Task: estimate the PBEsol result for monoclinic Mg4VPAs6 (No. 8).
Answer: lowest ω_opt(Γ) (< 0 if imaginary) 26.02 cm-1

Task: estimate the HSE06 result for TaNb2Si2C5 (P3m1).
Answer: lowest ω_opt(Γ) (< 0 if imaginary) 70.04 cm-1

Task: estimate the PBEsol result for cubic Rb2AgAlBr6 (No. 225).
Answer: lowest ω_opt(Γ) (< 0 if imaginary) -29.33 cm-1 and birefringence Δn (n_e − n_o) 0.000

Q: What does rVV10 give for TiSn3S4Se4 (P3m1)?
A: The lowest ω_opt(Γ) (< 0 if imaginary) is 39.96 cm-1.

Q: What does PBEsol give for orthorhombic LiAgF2 (No. 51) (remark: doubtful: it relaxed to a cell whose proportions differ from the given one's by over 8%)?
A: The lowest ω_opt(Γ) (< 0 if imaginary) is -203.5 cm-1.

Task: estimate the MACE-MPA-0 (machine-learned potential) result for tetragonal TiTaCd2 (No. 123).
Answer: lowest ω_opt(Γ) (< 0 if imaginary) 80.23 cm-1

Q: What does r²SCAN give for InGa5Sb6 (P3m1)?
A: The lowest ω_opt(Γ) (< 0 if imaginary) is 27.60 cm-1.

Q: What does PBEsol give for cubic Ni3PdIn4 (No. 229)?
A: The lowest ω_opt(Γ) (< 0 if imaginary) is 46.81 cm-1.

Q: What does HSEsol give for tetragonal Li2GaAlO4 (No. 82)?
A: The lowest ω_opt(Γ) (< 0 if imaginary) is 260.6 cm-1.

Task: estimate the r²SCAN result for orthorhombic Zn5S3SeTe (No. 44).
Answer: lowest ω_opt(Γ) (< 0 if imaginary) 50.31 cm-1, ε_∞ (isotropic average) 6.163 and polarization-averaged long-wavelength refractive index 2.482

Q: What does PET-MAD-S 1.6 (machine-learned potential) give for monoclinic In3Al2P5 (No. 12)?
A: The lowest ω_opt(Γ) (< 0 if imaginary) is 75.24 cm-1.

Task: estimate the PBEsol result for rhombohedral RuCo2Ni2 (No. 166) (+1.6% biaxial strain in the (0001) plane, other dimensions held).
Answer: lowest ω_opt(Γ) (< 0 if imaginary) 85.43 cm-1

Task: estimate the PBEsol result for tetragonal Hf3TaRh2 (No. 123).
Answer: lowest ω_opt(Γ) (< 0 if imaginary) 66.08 cm-1, basal-plane ρ_e-ph at room temperature 19.75 micro-ohm cm, phonon contribution to the c-axis resistivity at room temperature 68.50 micro-ohm cm, electron-phonon coupling strength λ 0.513 and electronic mean free path ℓ at room temperature 5.588 nm

Q: What does PBEsol give for tetragonal InSc2Zr (No. 123)?
A: The lowest ω_opt(Γ) (< 0 if imaginary) is 107.2 cm-1, the basal-plane ρ_e-ph at room temperature is 33.43 micro-ohm cm, the phonon contribution to the c-axis resistivity at room temperature is 81.94 micro-ohm cm, the electron-phonon coupling strength λ is 0.454 and the electronic mean free path ℓ at room temperature is 3.782 nm.

Q: What does r²SCAN give for monoclinic MoAs2 (molybdenum diarsenide) (No. 12) (-1.6% biaxial strain in the (001) plane)?
A: The lowest ω_opt(Γ) (< 0 if imaginary) is 143.3 cm-1.

Task: estimate the HSE06 result for cubic MgHfPd2 (No. 225) (+3% biaxial strain in the (111) plane, other dimensions held).
Answer: lowest ω_opt(Γ) (< 0 if imaginary) 70.57 cm-1

Task: estimate the MACE-MPA-0 (machine-learned potential) result for rhombohedral ZnAl4P4S (No. 160).
Answer: lowest ω_opt(Γ) (< 0 if imaginary) 58.59 cm-1

Task: estimate the r²SCAN result for Cd4HgS4Te (I-4m2).
Answer: lowest ω_opt(Γ) (< 0 if imaginary) 28.54 cm-1, κ_l,avg (300 K) 2.076 W/(m K), basal-plane (⊥ c) lattice thermal conductivity at room temperature 2.432 W/(m K) and mean phonon thermal conductivity κ_ph at room temperature, excluding phonon-isotope scattering 2.102 W/(m K)

Q: What does PET-OMat-S+D3(BJ) (machine-learned potential) give for rhombohedral BeHgZn3S5 (No. 160)?
A: The lowest ω_opt(Γ) (< 0 if imaginary) is 23.88 cm-1.

Q: What does r²SCAN give for tetragonal Sc2RuIn (No. 123) (at 4.5 GPa)?
A: The lowest ω_opt(Γ) (< 0 if imaginary) is 119.8 cm-1.

Q: What does rVV10 give for orthorhombic IF3 (iodine trifluoride) (No. 36) (at 2 GPa)?
A: The lowest ω_opt(Γ) (< 0 if imaginary) is 37.28 cm-1.

Task: estimate the r²SCAN result for tetragonal Sr2NbSnO6 (No. 87).
Answer: lowest ω_opt(Γ) (< 0 if imaginary) -99.40 cm-1

Task: estimate the PBEsol result for trigonal ScPd2AgGa2 (No. 164).
Answer: lowest ω_opt(Γ) (< 0 if imaginary) 62.46 cm-1

Q: What does PET-OMat-S (machine-learned potential) give for InAl4N2Sb3 (R3m)?
A: The lowest ω_opt(Γ) (< 0 if imaginary) is 31.78 cm-1.

Q: What does HSE06 give for cubic CaMnCr4Se8 (No. 216) (-1% uniaxial strain along [111])?
A: The lowest ω_opt(Γ) (< 0 if imaginary) is 82.91 cm-1.

Q: What does PBEsol give for NbNi6Al (P-6m2)?
A: The lowest ω_opt(Γ) (< 0 if imaginary) is 133.4 cm-1.

Task: estimate the PBEsol result for NaBaAgGeSe4 (I-4).
Answer: lowest ω_opt(Γ) (< 0 if imaginary) 31.58 cm-1

Task: estimate the PET-OMAD-S (machine-learned potential) result for trigonal ZrTi5N6 (No. 164).
Answer: lowest ω_opt(Γ) (< 0 if imaginary) 111.7 cm-1

Task: estimate the PBEsol result for orthorhombic Cs2PtS2 (No. 71).
Answer: lowest ω_opt(Γ) (< 0 if imaginary) 47.88 cm-1, ε_∞ (isotropic average) 6.045, κ_l,avg (300 K) 3.586 W/(m K), mean phonon thermal conductivity κ_ph at room temperature, excluding phonon-isotope scattering 3.603 W/(m K) and polarization-averaged long-wavelength refractive index 2.459

Q: What does rev-vdW-DF2 give for tetragonal KH4WNS4 (No. 82)?
A: The lowest ω_opt(Γ) (< 0 if imaginary) is 51.26 cm-1.

Q: What does r2SCAN+D3(BJ) give for rhombohedral Mg3AlGaSe6 (No. 160) (-1.5% uniaxial strain along [1-100])?
A: The lowest ω_opt(Γ) (< 0 if imaginary) is 21.56 cm-1.

Task: estimate the PET-OMAD-S (machine-learned potential) result for orthorhombic Sc3Bi2Se (No. 71) (on the lattice of Sc3Sb2Se).
Answer: lowest ω_opt(Γ) (< 0 if imaginary) 33.43 cm-1